crystal & space group & functional & result \\
\hline
MgGa$_2$GeO$_6$ & P2/c & r2SCAN & cell volume V (Z = 4) 426.0 Å³ \\
In$_3$Pb & Cmmm & optB86b-vdW & cell volume V 221.7 Å³; number of formula units Z 2; volume per atom 27.72 Å³ \\
Cd$_2$In$_3$GaS$_8$ & C2 & PBEsol & cell volume V 681.3 Å³; number of formula units Z 2 \\
C$_{14}$H$_4$Se$_{12}$ & P$\bar{1}$ & rVV10 & cell volume V 519.3 Å³; number of atoms in the cell 30 \\